First-principles data

When Sc4Pt3Sn (R-3m, no. 166) is calculated with DFT (r2SCAN), the ρλ figure of merit along the worst transport axis is 19.4 ×10⁻¹⁶ Ω m².
We ran DFT (r2SCAN) on Cr2NiRu (I4/mmm) and found that its ρλ figure of merit along the worst transport axis is 13.1 ×10⁻¹⁶ Ω m².
When Ba2Pt4Ge3As (P-4m2, no. 115) is calculated with DFT (r2SCAN), the ρλ figure of merit along the worst transport axis is 98.5 ×10⁻¹⁶ Ω m².
We ran DFT (r2SCAN) on MnPt6Ge (P4/mmm, no. 123) and found that its ρλ figure of merit along the worst transport axis is 16.7 ×10⁻¹⁶ Ω m².
When LiYPb2 (P4/mmm, no. 123) is calculated with DFT (r2SCAN), the ρλ figure of merit along the worst transport axis is 17.8 ×10⁻¹⁶ Ω m².
We ran DFT (r2SCAN) on Ca2AgAl (P4/mmm, no. 123) and found that its ρλ figure of merit along the worst transport axis is 15.2 ×10⁻¹⁶ Ω m².
When Ti4Mo2Zn3C3 (C2/c) is calculated with DFT (r2SCAN), the ρλ figure of merit along the worst transport axis is 28.9 ×10⁻¹⁶ Ω m².
We ran DFT (r2SCAN) on MgIrSi2 (Cmcm, no. 63) and found that its ρλ figure of merit along the worst transport axis is 23.3 ×10⁻¹⁶ Ω m².